First-principles data

| Compound | Symmetry | Functional | Remark | Result |
|---|---|---|---|---|
| Sm4Ge3S12 | R3c, #161 | r2SCAN | - | bulk/shear modulus ratio 4.28; longitudinal sound velocity 3.99 km/s; shear-wave speed cs 1.69 km/s; average sound velocity 1.91 km/s; Debye temperature 201 K; amorphous limit of the lattice thermal conductivity 0.52 W/m·K |
| Pm-3m MgAg(100) on I-42d SiO2(100) | - | r²SCAN+rVV10 with HSE06 band edges | this method failed a lab check: a barrier's change between two metals on one substrate | barrier height ΦBn 2.64 eV; barrier height ΦBp 5.19 eV |